DFT results

We ran DFT (r2SCAN) on TiWTc2 (space group I4/mmm, no. 139) and found that its energy of formation is -0.4 eV per atom. We ran DFT-PBE on NaMnFeH7 (space group R3m) and found that its energy of formation is 0.0 eV per atom. We ran r²SCAN+rVV10 on LiAlP2S6 (space group R3, no. 146) and found that its energy of formation is -0.8 eV per atom. When AlIrAgCu (space group P3m1, no. 156) is calculated with DFT (r2SCAN), the energy of formation is -0.1 eV per atom. We ran DFT (r2SCAN) on LiScS2 (space group P-3m1, no. 164) and found that its energy of formation is -2.0 eV per atom. We ran DFT (r2SCAN) on cesium zirconate (space group Cmc21, no. 36) and found that its energy of formation is -2.6 eV per atom. When HgB2O3F2 (space group Cm, no. 8) is calculated with r²SCAN+rVV10, the energy of formation is -2.2 eV per atom. When K4BeSb2 (space group R-3m) is calculated with DFT (LDA) (remark: doubtful: it includes the strain energy of another functional's geometry), the energy of formation is -0.4 eV per atom. We ran DFT-PBE on Ba2BiNbO6 (space group Cmc21, no. 36) and found that its energy of formation is -2.5 eV per atom. When LiRu2Al3 (space group Cmmm, no. 65) is calculated with r²SCAN+rVV10, the energy of formation is -0.6 eV per atom. We ran MACE-MPA-0 (machine-learned potential) on TiAgCuRu (space group P4mm, no. 99) and found that its energy of formation is -0.1 eV per atom. When Cs2NaSbCl6 double perovskite (space group Fm-3m, no. 225) is calculated with DFT (r2SCAN), the energy of formation is -1.8 eV per atom. We ran DFT-PBE on KInPo2 (space group I4/mcm) and found that its energy of formation is -0.5 eV per atom. We ran DFT (r2SCAN) on K2BeSi4O10 (space group P21/c, no. 14) and found that its energy of formation is -2.9 eV per atom. When CsCu2F6 (space group I41/amd, no. 141) is calculated with DFT-PBE, the energy of formation is -1.8 eV per atom. When LaSnGe (space group Cmcm, no. 63) is calculated with DFT (r2SCAN), the energy of formation is -0.7 eV per atom.